Formula, Space group, Theory, Enthalpy of formation [eV atom⁻¹]
Mn3Fe3Ga2, #47, DFT-r2SCAN, -0.11
PtCr2O6, Pnnm, r²SCAN+U, -1.57
Ca2ZnGa, #225, DFT-r2SCAN, -0.38
YAl, Pm-3m, DFT-r2SCAN, -0.44
In3Ga4Sn2, P-1, DFT-r2SCAN, 0.10
SrMn2GaAsO3, #107, DFT-r2SCAN, -1.74
SnHgS2, #164, rev-vdW-DF2, -0.33
VCr3Mn4, #47, DFT-r2SCAN, -0.06
Hf3Zr2Ge3, #193, DFT-r2SCAN, -0.78
Sr3InAlSn2, #44, DFT-r2SCAN, -0.66
Sc3Ni8Ge, #160, DFT-r2SCAN, -0.42
V3Te, #221, DFT-r2SCAN, 0.00